Computed values

1. AgNi2AsO6 in R3: r²SCAN+U unit cell volume (hexagonal axes, Z = 3) 310.2 Å³, volume per atom 10.34 Å³
2. Hg2Ge2Sb3As in C2: r²SCAN+rVV10 unit cell volume 470.8 Å³, number of formula units Z 2